r²SCAN+rVV10 with HSE06 band edges predicts that the cubic rubidium germanium iodide (110)/orthorhombic RbO(001) interface has a VBO (RbGeI₃ − RbO) of 0.319 eV and a CBO (RbGeI₃ − RbO) of -2.82 eV.
r²SCAN with HSE06 band edges predicts that the sulfur vacancy in AlAgSeS (Cc) has a zero-phonon energy for hole capture at a centre of charge -1 of 2.32 eV, a Franck-Condon shift d_FC for capture of a hole by a center of charge -1 of 0.37 eV, an average phonon energy for hole capture in charge state -1 of 26 meV, a lower limit on the Huang–Rhys factor for hole capture by a center of charge -1 of 14.0, a classical hole capture barrier from the configuration coordinate diagram (initial charge -1) of 2.55 eV and a luminescence peak if a centre of charge -1 captures a hole radiatively of 1.95 eV.
DFT-r2SCAN gives InLaTeO₆ (P3̄1c) an electron effective mass of 0.52 m_0.
DFT-r2SCAN predicts that ZrHfMg₂ (P2₁/m) has a Hf 5d PDOS at E_F (states/eV/Hf atom) of 0.78 and a Zr 4d PDOS at E_F (states/eV/Zr atom) of 0.87.
DFT-r2SCAN predicts that Ga₅Co₄Ti (P4/mmm) (remark: metallic, and in good metals electrons carry most of the heat) has a ratio of bulk to shear moduli (K/G) of 1.94, a longitudinal wave velocity of 5.72 km s⁻¹, a v_t of 3.16 km s⁻¹, a mean sound speed of 3.53 km s⁻¹, a Debye temperature of 453 K and a minimum lattice contribution to the thermal conductivity of 1.3 W/m·K.
r²SCAN+rVV10 predicts that amorphous Zn56Si24In12Ga8 oxide (remark: a learned potential made the glass; this method failed its lab check; its conductivities tend to be low) has a k_AF (T = 300 K) of 0.667 W/m·K and a thermal diffusivity at 300 K of 0.274 mm²/s.
DFT-PBEsol predicts that InSbTe₂ (P4/mmm) has a cell volume per atom of 29.9 Å³/atom.
r²SCAN+rVV10 with HSE06 band edges gives Mg on K's site in K2Mg2AsP (P4mm) (site 1b at 0.5 0.5 0.28) a number of singly occupied orbitals in the +1 charge state of 0.00, a number of singly occupied orbitals in the 0 charge state of 1 and a number of singly occupied orbitals in the -1 charge state of 0.00.